Task: estimate the r2SCAN result for Ag6Mg in R-3m.
Answer: volume of the conventional unit cell (hexagonal axes) 367.1 Å³, number of formula units Z 3 and volume per atom 17.48 Å³

Q: What does r²SCAN-L give for Al2Fe3Si4 in Cmcm?
A: The unit cell volume (Z = 4) is 442.8 Å³ and the volume per atom is 12.30 Å³.

Task: estimate the r2SCAN result for PtBaSe6 in P-1.
Answer: volume of the conventional unit cell 274.3 Å³ and number of atoms in the cell 8

Q: What does r2SCAN give for Cd2MnTe3 in P63mc (remark: not the ground state)?
A: The unit cell volume is 410.5 Å³, the number of formula units Z is 2 and the volume per atom is 34.21 Å³.